NaSbS3 [#36] was studied in HSE06+D3(BJ) (remark: doubtful), where its calculated smallest direct gap equals 0.558 eV.
Na at the Mg position (NaMg) in MgO [#225] was studied in DD-RSH-CAM (remark: further charges may be stable), where its zero phonon line (electron capture at charge 0) equals 6.76 eV, its relaxation energy (electron capture at charge 0) equals 1.56 eV, its mean phonon energy (electron capture at charge 0) equals 67 meV, its lower bound on the Huang Rhys factor (electron capture at charge 0) equals 23.5 and its emission peak if radiative (electron capture at charge 0) equals 5.20 eV.
Within DFT-r2SCAN, Nb2MoCr [#74] is found to have a field gradient Vzz (Mo) of 2.84 ×10²¹ V/m², a field gradient's asymmetry (Mo) of 0.43, a quadrupole coupling size (Mo) of 1.51 MHz, a highest NQR line (Mo) of 0.439 MHz, a field gradient Vzz (Cr) of -0.36 ×10²¹ V/m² and a field gradient's asymmetry (Cr) of 0.12.
UC10O2N2H10Cl4 [#2] was studied in r2SCAN+rVV10, where its electron density of states mass equals 5.6 m_e, its effective density of conduction states at 300 K equals 3.3e+20 per cm³, its distance to the next conduction band equals 0.05 eV, its hole mass equals 4.8 m_e, its hole density of states mass equals 4.9 m_e and its effective density of valence states at 300 K equals 2.7e+20 per cm³.
LaY3Si4 [#6] (Amm2 order with 39% unlike pairs) was studied in MS0, where its density of states within about 0.4 eV of the Fermi level equals 0.559 states/eV per atom.
Mg6GaBi [#38] was studied in DFT-r2SCAN, where its electrons per atom (filled shells, Ga 4s) equals 1.8, its band centre from the Fermi level (filled shells, Ga 4s) equals -5.96 eV, its electrons per atom (filled shells, Ga 4p) equals 3.2, its band centre from the Fermi level (filled shells, Ga 4p) equals -2.55 eV, its electrons per atom (filled shells, Bi 6s) equals 1.9 and its band centre from the Fermi level (filled shells, Bi 6s) equals -11.43 eV.
ordered Ga0.75Al0.25P [#121] was studied in r2SCAN+SOC, where its undoped Seebeck coefficient (900 K) equals -70 μV/K.
Sc2Ti4Al3N3 [C2/c] was studied in DFT-r2SCAN, where its plasma frequency equals 2.33 eV, its rms Fermi velocity equals 2.74 ×10⁵ m/s, its resistivity times mean free path equals 26.9 ×10⁻¹⁶ Ω m², its lowest plasma frequency equals 1.61 eV, its highest plasma frequency equals 2.86 eV and its resistivity times mean free path along best axis equals 19.0 ×10⁻¹⁶ Ω m².
Holes in Ba4HfTi3O12 [I4mm] was studied in r2SCAN+SOC, where its highest power factor over relaxation time (300 K) equals 13 ×10¹⁰ W/(m K² s), its highest power factor over relaxation time (600 K) equals 33 ×10¹⁰ W/(m K² s) and its highest power factor over relaxation time (900 K) equals 49 ×10¹⁰ W/(m K² s).
La7PS5 [#63] was studied in r2SCAN+rVV10, where its plasma frequency equals 2.44 eV, its rms Fermi velocity equals 3.51 ×10⁵ m/s, its resistivity times mean free path equals 31.2 ×10⁻¹⁶ Ω m², its lowest plasma frequency equals 1.84 eV, its highest plasma frequency equals 2.95 eV and its resistivity times mean free path along best axis equals 24.0 ×10⁻¹⁶ Ω m².
Within PET-OMAD-S (machine-learned potential), ZrCoGe [#62] (+2% uniaxial strain along [010]) is found to have a volume of 15 Å³/atom.
K2InI3 [Immm] was studied in r2SCAN+rVV10, where its field gradient Vzz (K) equals -0.066 ×10²¹ V/m², its field gradient's asymmetry (K) equals 0.86, its quadrupole coupling size (K) equals 0.096 MHz, its highest NQR line (K) equals 0.054 MHz, its field gradient Vzz (In) equals -0.90 ×10²¹ V/m² and its field gradient's asymmetry (In) equals 0.03.
Within evGW0@r2SCAN, GaAlS3 [Pnma] is found to have a calculated widest gap near the Fermi level of 4.439 eV and a calculated gap between filled and empty levels of 4.439 eV.
NaRa2PuO6 [Fm-3m] was studied in r2SCAN+U, where its energy above hull equals 0.0 meV/atom and its density equals 8.35 g/cm³.
Within r2SCAN+rVV10 shifted to the HSE06 gap, Tl2AgCaBr5 [#36] is found to have a refractive index at long wavelengths of 2.07, an electronic permittivity of 4.28, a refractive index at 589 nm of 2.15, a birefringence at long wavelengths of 0.024, a birefringence at 589 nm of 0.030 and a Abbe number of 19.
Within DFT-HSE06, NaAgCdGeSe4 [#82] (remark: without LO-TO splitting) is found to have a highest zone-center phonon of 280 cm-1.
IrPtGeSi [#26] was studied in TPSS, where its density of states within about 0.2 eV of the Fermi level equals 0.142 states/eV per atom.
Within r2SCAN shifted to the HSE06 gap, SrNbF6 [R-3m] is found to have a refractive index at long wavelengths of 1.40, an electronic permittivity of 1.95, a refractive index at 589 nm of 1.43, a birefringence at long wavelengths of 0.008, a birefringence at 589 nm of 0.015 and an onset of direct absorption at 1 per μm of 2.38 eV.
HfZr2Pd9 [#123] was studied in DFT-r2SCAN (remark: metallic, and in good metals electrons carry most of the heat), where its bulk over shear modulus equals 2.32, its longitudinal sound speed equals 5.11 km/s, its transverse sound speed equals 2.67 km/s, its mean sound speed equals 2.99 km/s, its Debye temperature equals 354 K and its minimum lattice thermal conductivity equals 0.92 W/(m K).
Within r2SCAN+U, Li5NiCl8 [#65] is found to have a distance to the next valence band of its spin of 0.20 eV and a distance to the valence top of the other spin of 0.20 eV.
ordered Mg0.5Zn0.5S0.75Se0.25 [#156] was studied in DFT-PBEsol, where its calculated smallest direct gap equals 2.022 eV.
Within DFT-HSE06, ordered BaSi0.75Ge0.25N2 [#81] is found to have a calculated band gap of 3.3 eV.
Within DFT-r2SCAN, SrBiFeTiO6 [#146] is found to have a largest atomic moment of 3.86 μB, a magnetisation of 0.00 T and a lead of parallel spins over the best other order of -21 meV per magnetic atom.
Mn2W7 [P-3m1] was studied in SCAN (remark: doubtful: it includes the strain energy of another functional's geometry), where its formation energy equals 0.2 eV/atom.